Computed values

* Cu2In2TeS3 [C2]: Boltzmann equation in r2SCAN+rVV10 share of the lattice thermal conductivity that is tunnelling between modes in r2SCAN with dispersion forces at 300 K 1.42 %, ratio of the best direction's lattice thermal conductivity to the worst's at 300 K by the Boltzmann equation in r2SCAN 1.11, lattice thermal conductivity in its worst direction at 300 K by the Boltzmann equation in r2SCAN 6.18 W/(m K), mean width of the phonons, as a share of their frequency, in r2SCAN with dispersion forces at 300 K 2.2 %, mean lattice thermal conductivity at 300 K by the Boltzmann equation in r2SCAN 6.42 W/(m K)